First-principles data

We ran r²SCAN on RuPt2 in I4/mmm and found that its volume of the conventional unit cell is 88.08 Å³ and its number of atoms in the cell is 6.

We ran r²SCAN on orthorhombic TiCu3Si3 in #63 and found that its volume of the conventional unit cell is 361.5 Å³ and its number of atoms in the cell is 28.

When rhombohedral rubidium iodide in #160 is calculated with HSE, the volume of the conventional unit cell (hexagonal axes, Z = 6) is 620.4 Å³.

We ran r²SCAN on Mg2As2O7·2H2O in P21/c and found that its volume of the conventional unit cell is 697.7 Å³ and its number of atoms in the cell is 68.

When orthorhombic ErRhB4 in #55 is calculated with r²SCAN, the volume of the conventional unit cell (Z = 4) is 240.2 Å³.

We ran r2SCAN+U+rVV10 on orthorhombic Ac2NiO4 in #71 and found that its volume of the conventional unit cell (Z = 2) is 220.1 Å³.

We ran r²SCAN on rhombohedral ZnSnAsSb in #160 and found that its volume of the conventional unit cell (hexagonal axes, 12 atoms) is 339.7 Å³ and its volume per atom is 28.31 Å³.

We ran vdW-DF-cx on Mg5S3SeTe in Imm2 and found that its volume of the conventional unit cell is 507.5 Å³ and its number of formula units Z is 2.

When In2AlSb3 in Imm2 is calculated with GGA-PBEsol, the volume of the conventional unit cell (Z = 2) is 391.6 Å³.

When orthorhombic TaSbO5 in #63 is calculated with SevenNet-l3i5 (machine-learned potential), the volume of the conventional unit cell (28 atoms) is 529.9 Å³.

When triclinic CuMn2(PO4)3 in #2 is calculated with HSE, the volume of the conventional unit cell (36 atoms) is 420.5 Å³.

We ran GGA-PBEsol on famatinite-type Ga3AlAs4 and found that its volume of the conventional unit cell is 364.4 Å³, its number of atoms in the cell is 16 and its volume per atom is 22.77 Å³.

When tetragonal Ta8Zn in #139 is calculated with r²SCAN, the volume of the conventional unit cell is 317.6 Å³, the number of formula units Z is 2 and the volume per atom is 17.64 Å³.

We ran SevenNet-0 (machine-learned potential) on tetragonal CuSnO2 in #107 and found that its volume of the conventional unit cell is 124.8 Å³, its number of atoms in the cell is 8 and its volume per atom is 15.60 Å³.

We ran SG4 on tetragonal strontium thioaluminate in #97 and found that its volume of the conventional unit cell is 317.2 Å³ and its number of atoms in the cell is 14.

We ran PBE+U on SrGdMn2O6 in Cmmm and found that its volume of the conventional unit cell (40 atoms) is 466.0 Å³ and its volume per atom is 11.65 Å³.

We ran r²SCAN on tetragonal CrMoN3 in #129 and found that its volume of the conventional unit cell (10 atoms) is 113.4 Å³.

We ran r2SCAN+rVV10 on hexagonal ScTlSSe in #187 and found that its volume of the conventional unit cell (8 atoms) is 193.2 Å³.

When tetragonal Fe3Ni4Ga in #139 is calculated with r²SCAN, the volume of the conventional unit cell is 182.2 Å³, the number of atoms in the cell is 16 and the volume per atom is 11.39 Å³.

We ran rigid-ion Morse (force field) on tetragonal strontium titanium trioxide in #140 (remark: doubtful) and found that its volume of the conventional unit cell is 241.4 Å³ and its number of atoms in the cell is 20.

When triclinic C2H6N10S2 in #2 is calculated with rVV10, the volume of the conventional unit cell (20 atoms) is 212.5 Å³.

We ran r²SCAN on monoclinic Y2CuGe2O8 in #8 and found that its volume of the conventional unit cell (Z = 4) is 618.8 Å³ and its volume per atom is 11.90 Å³.

When trigonal Zr2SnPtS8 in #156 is calculated with r2SCAN+rVV10, the volume of the conventional unit cell (12 atoms) is 261.3 Å³.

We ran r²SCAN on tetragonal NbAu2Zn3 in #123 and found that its volume of the conventional unit cell is 94.44 Å³, its number of formula units Z is 1 and its volume per atom is 15.74 Å³.

We ran r2SCAN+rVV10 on rhombohedral Rb2KAg3As2 in #166 and found that its volume of the conventional unit cell (hexagonal axes) is 689.3 Å³, its number of atoms in the cell is 24 and its volume per atom is 28.72 Å³.

When orthorhombic Ti3SiB5 in #63 is calculated with r²SCAN, the volume of the conventional unit cell is 336.6 Å³ and the number of formula units Z is 4.

We ran PBE+D3 on Na2Zn3(SeO3)4 in C2/c and found that its volume of the conventional unit cell is 1202 Å³ and its number of atoms in the cell is 84.

When tetragonal ScGaAl2N4 in #99 is calculated with GGA-PBE, the volume of the conventional unit cell is 77.39 Å³, the number of formula units Z is 1 and the volume per atom is 9.674 Å³.

When monoclinic gallium sesquitelluride in #9 is calculated with r2SCAN+rVV10, the volume of the conventional unit cell is 623.4 Å³ and the number of formula units Z is 4.

We ran HSE on hexagonal Ni3In2Ge in #191 and found that its volume of the conventional unit cell (Z = 1) is 96.04 Å³.

When orthorhombic MnFe2Ni9 in #65 is calculated with MACE-MPA-0 (machine-learned potential), the volume of the conventional unit cell (24 atoms) is 270.0 Å³.

We ran vdW-DF-cx on rhombohedral In3GaAs2Sb2 in #160 and found that its volume of the conventional unit cell (hexagonal axes) is 739.8 Å³ and its number of formula units Z is 3.